Computed values

ZrTi4Fe5 (space group P4/mmm) / DFT (r2SCAN) / mean imaginary part of the interband dielectric function from 800 to 2500 nm: 31
monoclinic Cu5Pd4As (space group C2/m, no. 12) / DFT (r2SCAN) / mean imaginary part of the interband dielectric function from 800 to 2500 nm: 44
orthorhombic BiTi3N (space group Cmcm, no. 63) / DFT (r2SCAN) / mean imaginary part of the interband dielectric function from 800 to 2500 nm: 41
TaPdAl2 (space group P4/mmm) / DFT (r2SCAN) / mean imaginary part of the interband dielectric function from 800 to 2500 nm: 30
Rb4AuO (space group Cmcm) / r2SCAN+rVV10 / mean imaginary part of the interband dielectric function from 800 to 2500 nm: 5.1
NbNiRu2 (space group P4/mmm) / DFT (r2SCAN) / mean imaginary part of the interband dielectric function from 800 to 2500 nm: 47
Ca2ScZrSb4 (space group P2/m) / r2SCAN+rVV10 / mean imaginary part of the interband dielectric function from 800 to 2500 nm: 16
tetragonal GaInSr2 (space group P4/mmm, no. 123) / DFT (r2SCAN) / mean imaginary part of the interband dielectric function from 800 to 2500 nm: 58
tetragonal AuNdSb2 (space group P4/nmm, no. 129) / r2SCAN+rVV10 / mean imaginary part of the interband dielectric function from 800 to 2500 nm: 21
tetragonal InCaAs (space group P4/nmm, no. 129) / r2SCAN+rVV10 / mean imaginary part of the interband dielectric function from 800 to 2500 nm: 11
tetragonal Ga2RhTa (space group P4/mmm, no. 123) / DFT (r2SCAN) / mean imaginary part of the interband dielectric function from 800 to 2500 nm: 32
tetragonal AuPd6Rh (space group P4/mmm, no. 123) / DFT (r2SCAN) / mean imaginary part of the interband dielectric function from 800 to 2500 nm: 64
monoclinic GaNiBa (space group P21/c, no. 14) / DFT (r2SCAN) / mean imaginary part of the interband dielectric function from 800 to 2500 nm: 27
tetragonal Au4Cu4Pd5 (space group I4/m, no. 87) / DFT (r2SCAN) / mean imaginary part of the interband dielectric function from 800 to 2500 nm: 39
Ni6SnSi (space group P4/mmm) / DFT (r2SCAN) / mean imaginary part of the interband dielectric function from 800 to 2500 nm: 64
orthorhombic Ga3RuMg2 (space group Cmcm, no. 63) / DFT (r2SCAN) / mean imaginary part of the interband dielectric function from 800 to 2500 nm: 24
monoclinic Sc6Sb3AsSe2 (space group C2/m, no. 12) / DFT (r2SCAN) / mean imaginary part of the interband dielectric function from 800 to 2500 nm: 7.1
monoclinic Pt2Pd6Mo (space group C2/m, no. 12) / DFT (r2SCAN) / mean imaginary part of the interband dielectric function from 800 to 2500 nm: 83
monoclinic AgSb (space group C2/m, no. 12) / DFT (r2SCAN) / mean imaginary part of the interband dielectric function from 800 to 2500 nm: 10
SrLaAg2Ge2 (space group P-3m1) / DFT (r2SCAN) / mean imaginary part of the interband dielectric function from 800 to 2500 nm: 22
orthorhombic Pd4La2SrAs4 (space group Pmmm, no. 47) / DFT (r2SCAN) / mean imaginary part of the interband dielectric function from 800 to 2500 nm: 22
monoclinic Sn4Ni2Sr3 (space group C2/m, no. 12) / DFT (r2SCAN) / mean imaginary part of the interband dielectric function from 800 to 2500 nm: 24
V2Co2Zn (space group P4/mbm) / DFT (r2SCAN) / mean imaginary part of the interband dielectric function from 800 to 2500 nm: 45
hexagonal Al2In3Hf3 (space group P-62m, no. 189) / DFT (r2SCAN) / mean imaginary part of the interband dielectric function from 800 to 2500 nm: 32